First-principles data

Calculations on SnP2O6 [Cc] with DFT-r2SCAN yield a b-axis hole effective mass of 1.7 m0, an effective mass of holes at 3° to the c-axis of 2.2 m0 and an effective mass of holes at 3° to the bc-plane normal of 23 m0. Calculations on V2GdCs3O8 [P-3m1] with DFT-r2SCAN yield an effective hole mass parallel to the ab plane of 7.6 m0 and a hole effective mass along the c axis of 3.2 m0. Calculations on CuYF6 [R-3] with DFT-r2SCAN yield an effective hole mass parallel to the ab plane of 24 m0 and a hole effective mass along the c axis of 18 m0. With r²SCAN+rVV10, we obtain for LaRb3Cl6 [R-3] an effective hole mass parallel to the ab plane of 12 m0 and a hole effective mass along the c axis of 17 m0.